crystal  space group  method  result
Sc6SbSe4  No. 63  r2SCAN  unit-cell volume (44 atoms) 942.0 Å³
Na2AlGaSe4  No. 82  PBEsol  volume of the unit cell 414.3 Å³; number of formula units Z 2; volume per atom 25.89 Å³